| Compound | Space group | Method | Unit cell volume (Z = 1) [Å³] | Volume per atom [Å³] |
|---|---|---|---|---|
| AgZr4InC2 | P-6m2 | r2SCAN | 143.2 | 17.90 |